First-principles data

Within r2SCAN meta-GGA, ScCd3Rb2F12 (#166) is found to have an energy above hull of 78 meV/atom, a cohesive energy of 3.89 eV/atom, a states at Fermi level of 0.13 per eV per atom, an unenhanced Sommerfeld coefficient of 5.6 mJ/(mol K²) and a density of 3.84 g/cm³.
Within r2SCAN meta-GGA, AuLi3S2 (#72) is found to have a vibrational entropy (50 K) of 19.8 J/(mol K), a vibrational entropy (100 K) of 52.2 J/(mol K), a vibrational entropy (200 K) of 116.4 J/(mol K), a vibrational entropy (298 K) of 166.2 J/(mol K), a vibrational entropy (600 K) of 263.4 J/(mol K) and a vibrational entropy (1000 K) of 338.4 J/(mol K).
AgPdSc2 (#123) was studied in PBEsol+DMFT, where its electronic heat capacity coefficient γ equals 7.220 mJ/(mol K²).
Within PBEsol+DMFT, WTi (#141) is found to have an electronic heat capacity coefficient γ of 8.682 mJ/(mol K²).
Within a learned potential, harmonic, on a structure that the potential relaxed and DFT didn't, MgSiO3 (#2) (element: Mg) is found to have a ratio of the lowest phonon gap's upper edge to its lower (1 if there is no gap) by a learned potential of 1.1, a zero-point energy by a learned potential of 92.2 meV per atom, a vibrational entropy at 298 K by a learned potential of 69.0 J/(mol K), a mean frequency of Mg's vibrations by a learned potential of 291 cm⁻¹ and a root-mean-square displacement of Mg along one axis at 298 K by a learned potential of 0.088 Å. Measurements on MgSiO3 (enstatite, Pbca) find a standard entropy of 66.3 J/(mol K) (298.15 K).
Within r2SCAN meta-GGA, PtNiY2C (#123) is found to have an energy above hull of 82 meV/atom, a cohesive energy of 5.98 eV/atom, a states at Fermi level of 0.46 per eV per atom, an unenhanced Sommerfeld coefficient of 5.40 mJ/(mol K²), a density of 8.34 g/cm³ and a formation energy with spin-orbit coupling of -0.723 eV/atom.
Within r2SCAN meta-GGA, Co12Ti2P7 (#174) is found to have an energy above hull of 0.0 meV/atom, a cohesive energy of 4.93 eV/atom, a states at Fermi level of 0.40 per eV per atom, an unenhanced Sommerfeld coefficient of 19.7 mJ/(mol K²) and a density of 7.29 g/cm³.
In5TiSc4 (#123) was studied in PBEsol+DMFT, where its electronic heat capacity coefficient γ equals 34.85 mJ/(mol K²).
In5Pd6Hf (#65) was studied in r2SCAN meta-GGA, where its energy above hull equals 37 meV/atom, its cohesive energy equals 4.20 eV/atom, its states at Fermi level equals 0.32 per eV per atom, its unenhanced Sommerfeld coefficient equals 9.0 mJ/(mol K²), its density equals 10.98 g/cm³ and its formation energy with spin-orbit coupling equals -0.615 eV/atom.
Within r2SCAN meta-GGA, Ga2AgSr (#166) is found to have an energy above hull of 100 meV/atom, a cohesive energy of 2.94 eV/atom, a states at Fermi level of 0.44 per eV per atom, an unenhanced Sommerfeld coefficient of 4.16 mJ/(mol K²) and a density of 5.80 g/cm³.
Within r2SCAN meta-GGA, Ir3Ni2Y (#191) is found to have an energy above hull of 11 meV/atom, a cohesive energy of 6.24 eV/atom, a states at Fermi level of 0.77 per eV per atom, an unenhanced Sommerfeld coefficient of 10.86 mJ/(mol K²), a density of 13.89 g/cm³ and a formation energy with spin-orbit coupling of -0.457 eV/atom.
Within PBEsol+DMFT, Mo5B2As (I4/mcm) is found to have an electronic heat capacity coefficient γ of 15.144 mJ/(mol K²).
Zn4AgCu (#123) was studied in r2SCAN meta-GGA, where its energy above hull equals 37 meV/atom, its cohesive energy equals 2.15 eV/atom, its states at Fermi level equals 0.19 per eV per atom, its unenhanced Sommerfeld coefficient equals 2.64 mJ/(mol K²) and its density equals 8.58 g/cm³.
Within r2SCAN+rVV10, Bi3Sc4 (#220) is found to have a cohesive energy of 4.27 eV/atom, a states at Fermi level of 0.33 per eV per atom, an unenhanced Sommerfeld coefficient of 5.53 mJ/(mol K²), a density of 7.67 g/cm³ and a formation energy with spin-orbit coupling of -0.746 eV/atom.
Within r2SCAN meta-GGA, CaAuGe2 (Cmcm) is found to have an energy above hull of 104 meV/atom, a cohesive energy of 3.80 eV/atom, a states at Fermi level of 0.27 per eV per atom, an unenhanced Sommerfeld coefficient of 2.56 mJ/(mol K²), a density of 7.42 g/cm³ and a formation energy with spin-orbit coupling of -0.502 eV/atom.
Within PBEsol+DMFT, BiCu3O4 (#194) is found to have an electronic heat capacity coefficient γ of 8.328 mJ/(mol K²).
The (0 1 0) face of Zn3NiY (#11) (thickness t = 8.0 Å) was studied in PBEsol+DMFT, where its electronic heat capacity coefficient γ equals 4.655 mJ/(mol K²).
ZnCu3Sr2Sb4 (#115) was studied in r2SCAN meta-GGA, where its energy above hull equals 21 meV/atom, its cohesive energy equals 3.20 eV/atom, its states at Fermi level equals 0.15 per eV per atom, its unenhanced Sommerfeld coefficient equals 3.5 mJ/(mol K²), its density equals 6.62 g/cm³ and its formation energy with spin-orbit coupling equals -0.507 eV/atom.
Al3CuRu2 (#156) was studied in PBEsol+DMFT, where its electronic heat capacity coefficient γ equals 9.114 mJ/(mol K²).
K3Bi3HfSe8 (R-3m) was studied in r2SCAN+rVV10, where its isochoric heat capacity (50 K) equals 176 J/(mol K), its isochoric heat capacity (100 K) equals 297 J/(mol K), its isochoric heat capacity (200 K) equals 351 J/(mol K), its isochoric heat capacity (298 K) equals 363 J/(mol K), its isochoric heat capacity (600 K) equals 372 J/(mol K) and its isochoric heat capacity (1000 K) equals 374 J/(mol K).
ZnCa2Sr (#63) was studied in r2SCAN meta-GGA, where its energy above hull equals 23 meV/atom, its cohesive energy equals 1.97 eV/atom, its states at Fermi level equals 0.98 per eV per atom, its unenhanced Sommerfeld coefficient equals 9.24 mJ/(mol K²) and its density equals 2.59 g/cm³.
Within r2SCAN meta-GGA, Zn2Sn2As3N (C2) is found to have a vibrational entropy (50 K) of 31.2 J/(mol K), a vibrational entropy (100 K) of 91.2 J/(mol K), a vibrational entropy (200 K) of 190.4 J/(mol K), a vibrational entropy (298 K) of 260.0 J/(mol K), a vibrational entropy (600 K) of 392.0 J/(mol K) and a vibrational entropy (1000 K) of 492.8 J/(mol K).
GaCuSc2 (#225) was studied in r2SCAN meta-GGA, where its energy above hull equals 2 meV/atom, its cohesive energy equals 4.19 eV/atom, its states at Fermi level equals 0.53 per eV per atom, its unenhanced Sommerfeld coefficient equals 5.00 mJ/(mol K²) and its density equals 5.18 g/cm³.
ZnAuLa6 (#139) was studied in r2SCAN meta-GGA, where its energy above hull equals 16 meV/atom, its cohesive energy equals 3.87 eV/atom, its states at Fermi level equals 0.81 per eV per atom, its unenhanced Sommerfeld coefficient equals 15.28 mJ/(mol K²), its density equals 6.98 g/cm³ and its formation energy with spin-orbit coupling equals -0.317 eV/atom.